Simulation summary

r2SCAN+rVV10 predicts that sodium aluminum silicide (NaAlSi) in P4/nmm has a conventional cell volume (6 atoms) of 122.5 Å³ and a volume per atom of 20.42 Å³. r2SCAN+U predicts that Li3FeMoO5 in P-1 has a cell volume V (20 atoms) of 185.4 Å³. PBEsol predicts that NaAl<sub>2</sub>S<sub>3</sub>I in Cm has a cell volume V (Z = 2) of 366.3 Å³. r2SCAN predicts that magnesium scandium tin oxide (MgSc<sub>2</sub>SnO<sub>6</sub>) in R3 has a conventional cell volume (hexagonal axes, 30 atoms) of 344.8 Å³.